Calculated properties

- Mg2NiCl6 (C2/m): r²SCAN+U+rVV10 cell volume V 384.5 Å³, number of formula units Z 2, volume per atom 21.36 Å³
- Co2CuIn (P3m1): PBE cell volume V (4 atoms) 57.26 Å³
- LuCu6Al6 (Immm): PET-OMat-S (machine-learned potential) cell volume V (Z = 2) 374.2 Å³
- Ga2GeSe6 (C2/c): r²SCAN+rVV10 cell volume V 1014 Å³, number of formula units Z 4
- SiH2 (Cmcm): r²SCAN+rVV10 cell volume V (12 atoms) 155.4 Å³
- Cu2FeOF5 (P3_1): PBE+U cell volume V 311.6 Å³, number of atoms in the cell 27
- MoCo5Si4 (P4/mmm): MS-B86bl (remark: doubtful) cell volume V (Z = 1) 109.8 Å³
- Na2HgSn (P6_3/mmc): r²SCAN+rVV10 cell volume V 212.2 Å³, number of formula units Z 2, volume per atom 26.52 Å³
- Ti4In3 (P6/mmm): PBEsol cell volume V 129.8 Å³, number of formula units Z 1, volume per atom 18.54 Å³
- Sc2Sn3Te6 (C2/m): r²SCAN+rVV10 cell volume V (Z = 2) 698.3 Å³, volume per atom 31.74 Å³
- Na3In5F12 (Im-3): r²SCAN+rVV10 cell volume V 616.0 Å³, number of atoms in the cell 40
- Ni4FeAl5 (P4/mmm): r2SCAN cell volume V 116.6 Å³, number of atoms in the cell 10